Reported measurements

Pb by measurement -> Sommerfeld coefficient 2.94 mJ/(mol K²)
NbC0.770 (powder, pressed powder heated in He at 1700 C) by measurement -> Sommerfeld coefficient 2.11 mJ/(mol K²)
CeCu2Si2 (normal state, extrapolated to 0 K) by measurement -> Sommerfeld coefficient 600 mJ/(mol K²)
CePd2Si2 (heavy-fermion low-temperature C/T) by measurement -> Sommerfeld coefficient 250 mJ/(mol K²)
Nb3Ge (crystalline) by measurement -> Sommerfeld coefficient 30 mJ/(mol K²)
In (tetragonal) by measurement -> Sommerfeld coefficient 1.63 mJ/(mol K²)
Ta0.08Nb0.08Hf0.28Zr0.28Ti0.28 by measurement -> Sommerfeld coefficient 6.45 mJ/(mol K²)
ScC (Fm-3m, B1 (NaCl type)) by measurement -> Sommerfeld coefficient 6 mJ/(mol K²)
YbGa1.31Si0.69 (P6/mmm, polycrystal, AlB2 type, normal state) by measurement -> Sommerfeld coefficient 8.1 mJ/(mol K²)
CeAl2 (Fd-3m, MgCu2 type, low-temperature value, zero field) by measurement -> Sommerfeld coefficient 120 mJ/(mol K²)
Re by measurement -> Sommerfeld coefficient 2.4 mJ/(mol K²)
Mo0.8Re0.2 (bcc) by measurement -> Sommerfeld coefficient 3.8 mJ/(mol K²)